At the r2SCAN+rVV10 with HSE06 band edges level, P42/nmc ZrO2(100) on P4/nmm SnO(001) shows a hole barrier from ZrO2 into SnO of -2.92 eV and an electron barrier from SnO into ZrO2 of 2.53 eV.
According to r2SCAN+rVV10 with HSE06 band edges, a Cmce P(010)/Pna2_1 BeSiN2(010) stack has a hole barrier from P into BeSiN2 of 2.22 eV and an electron barrier from BeSiN2 into P of -3.89 eV.
At the r2SCAN+rVV10 with HSE06 band edges level, a R3m InGaZnO4(11-20)/Pnnm PtO2(110) stack shows a hole barrier from InGaZnO4 into PtO2 of -0.40 eV and an electron barrier from PtO2 into InGaZnO4 of 0.47 eV.
At the r2SCAN+rVV10 with HSE06 band edges level, a Fm-3m NaF(100)/P4/nmm BaZrN2(001) stack shows a hole barrier from NaF into BaZrN2 of -5.79 eV and an electron barrier from BaZrN2 into NaF of 1.06 eV.
According to r2SCAN+rVV10 with HSE06 band edges, R-3m GeSb2Te4(0001) on P63/mmc WSe2(0001) has a hole barrier from GeSb2Te4 into WSe2 of 0.38 eV.
At the r2SCAN+rVV10 with HSE06 band edges level, a Pnma SrHfO3(101)/Pnma CsPbBr3(010) stack shows a hole barrier from SrHfO3 into CsPbBr3 of -2.43 eV and an electron barrier from CsPbBr3 into SrHfO3 of 1.64 eV.
At the r2SCAN+rVV10 with HSE06 band edges level, a P-1 Ca2V2O7(101)/C2/c Ta2O5(111) stack shows a hole barrier from Ca2V2O7 into Ta2O5 of -0.32 eV and an electron barrier from Ta2O5 into Ca2V2O7 of -0.50 eV.
At the r2SCAN+rVV10 with HSE06 band edges level, a Pbcn CaNb2O6(100)/Cmc2_1 Ge2ON2(100) stack shows a hole barrier from CaNb2O6 into Ge2ON2 of 2.26 eV and an electron barrier from Ge2ON2 into CaNb2O6 of 3.09 eV.
At the r2SCAN+rVV10 with HSE06 band edges level, a P6_3/m Si3N4(10-10)/Pnma LaFeO3(001) stack, fit 2 shows a hole barrier from Si3N4 into LaFeO3 of 1.16 eV and an electron barrier from LaFeO3 into Si3N4 of 3.29 eV.
According to r2SCAN+rVV10 with HSE06 band edges, a Fm-3m KBr(110)/Fddd Sc2S3(001) stack has a hole barrier from KBr into Sc2S3 of -2.02 eV and an electron barrier from Sc2S3 into KBr of 1.57 eV.
At the r2SCAN+rVV10 with HSE06 band edges level, P63/mmc Sc2O2S(0001) on Fm-3m K2S(111) shows a hole barrier from Sc2O2S into K2S of -0.37 eV and an electron barrier from K2S into Sc2O2S of -0.48 eV.
At the r2SCAN+rVV10 level, F-43m InAs(110) on P-4m2 CdZnTe2(100) [zincblende (110)], fit 2 (remark: not checked against measurements) shows a hole barrier from InAs into CdZnTe2 of -0.05 eV and an electron barrier from CdZnTe2 into InAs of -1.14 eV.
According to r2SCAN+rVV10 with HSE06 band edges, a Pnma Sr2Si(100)/R-3c LaAlO3(0001) stack has a hole barrier from Sr2Si into LaAlO3 of 4.87 eV and an electron barrier from LaAlO3 into Sr2Si of 0.42 eV.
According to r2SCAN+rVV10 with HSE06 band edges, a Pnma YF3(010)/I-42d CuGaS2(110) stack has a hole barrier from YF3 into CuGaS2 of -5.29 eV and an electron barrier from CuGaS2 into YF3 of 2.84 eV.
At the r2SCAN+rVV10 with HSE06 band edges level, P42/mnm MgF2(110) on P63/mmc MoTe2(0001), fit 2 shows a hole barrier from MgF2 into MoTe2 of -6.35 eV and an electron barrier from MoTe2 into MgF2 of 2.07 eV.
At the r2SCAN+rVV10 with dielectric-dependent hybrid r2SCAN band edges level, a P-4m2 AlGaAs2(112) [zincblende (110)]/F-43m SiGe(110) stack, fit 2 (remark: not checked against measurements) shows a hole barrier from AlGaAs2 into SiGe of -0.70 eV and an electron barrier from SiGe into AlGaAs2 of 0.14 eV.
According to r2SCAN+rVV10 with HSE06 band edges, a Fm-3m MnO(100)/P-4m2 InGaAs2(100) [zincblende (110)] stack has a hole barrier from MnO into InGaAs2 of -0.44 eV and an electron barrier from InGaAs2 into MnO of 2.01 eV.
At the r2SCAN+rVV10 with HSE06 band edges level, P63/mmc BN(0001) on Fd-3m Ge(100), fit 2 shows a hole barrier from BN into Ge of -2.33 eV and an electron barrier from Ge into BN of 2.51 eV.
According to HSE, an I-42d ZnGeP2(110)/I-42d ZnGeAs2(110) stack (remark: not checked against measurements) has a hole barrier from ZnGeP2 into ZnGeAs2 of -0.49 eV and an electron barrier from ZnGeAs2 into ZnGeP2 of 0.33 eV.
At the r2SCAN+rVV10 with HSE06 band edges level, Pnma CaH2(011) on F-43m AlAs(110) shows a hole barrier from CaH2 into AlAs of -1.70 eV and an electron barrier from AlAs into CaH2 of 0.45 eV.
At the r2SCAN+rVV10 level, P63mc ZnO(10-10) on 6H SiC(0001)B (remark: this method missed its lab check) shows a hole barrier from ZnO into SiC of -1.83 eV and an electron barrier from SiC into ZnO of -3.00 eV.
At the r2SCAN+rVV10 with HSE06 band edges level, a P6_3mc AlN(10-10)/Fm-3m MgO(100) stack, fit 2 shows a hole barrier from AlN into MgO of 1.26 eV and an electron barrier from MgO into AlN of 0.211 eV. In experiments on the interface of AlN with MgO, the valence band offset is 0.2 eV (AlN's edge is the higher, film, XPS) and the conduction band offset is 1.5 eV (MgO's edge is the higher, film, XPS).
According to r2SCAN+rVV10 with HSE06 band edges, a P-3m1 CaMg2Sb2(0001)/R-3 ScCl3(0001) stack has a hole barrier from CaMg2Sb2 into ScCl3 of 4.46 eV and an electron barrier from ScCl3 into CaMg2Sb2 of 0.48 eV.
At the r2SCAN+rVV10 with HSE06 band edges level, a P4mm BaTiO3(100)/F-43m LiAlGe(110) stack shows a hole barrier from BaTiO3 into LiAlGe of -3.65 eV and an electron barrier from LiAlGe into BaTiO3 of -0.69 eV.